Calculated properties

When Au2AgCu2Sn2 in C2/m is calculated with r²SCAN, the cell volume V is 255.8 Å³ and the number of formula units Z is 2.
We ran r²SCAN on TiNb4 in Fmmm and found that its cell volume V is 357.8 Å³, its number of formula units Z is 4 and its volume per atom is 17.89 Å³.
We ran r²SCAN+U on NiTi(PO4)2 in R3 and found that its cell volume V (hexagonal axes) is 1287 Å³ and its number of atoms in the cell is 108.
We ran GGA-PBEsol on B1 CsI and found that its cell volume V is 447.1 Å³ and its number of atoms in the cell is 8.
We ran GGA-PBEsol on MoRu in R-3m and found that its cell volume V (hexagonal axes, Z = 3) is 86.19 Å³.
We ran r²SCAN+rVV10 on Bi15Te22 in Cm and found that its cell volume V is 3091 Å³, its number of formula units Z is 2 and its volume per atom is 41.77 Å³.
When SO2 in Aea2 is calculated with rev-vdW-DF2, the cell volume V is 213.6 Å³ and the number of formula units Z is 4.
We ran r²SCAN+rVV10 on CsCuBr3 in I4/mcm and found that its cell volume V is 589.6 Å³ and its number of formula units Z is 4.
When Ti2ZrMo2 in R-3m is calculated with r²SCAN+SOC, the cell volume V (hexagonal axes) is 261.3 Å³, the number of atoms in the cell is 15 and the volume per atom is 17.42 Å³.
We ran GGA-PBEsol on Hg2Zn4Se3Te3 in P3m1 and found that its cell volume V is 325.9 Å³ and its number of formula units Z is 1.
When Mo6Al2C in I4/mmm is calculated with SevenNet-0 (machine-learned potential), the cell volume V is 263.5 Å³ and the number of formula units Z is 2.
When Hf4Ni15Al in P4/mmm is calculated with r²SCAN+rVV10, the cell volume V is 242.6 Å³ and the number of formula units Z is 1.